Ta2Ru5Ge [Pbam] was studied in r2SCAN, where its Ge 4p PDOS per atom integrated over occupied states equals 2.8 and its DOS-weighted average of E − EF over occupied Ge 4p states equals -4.22 eV.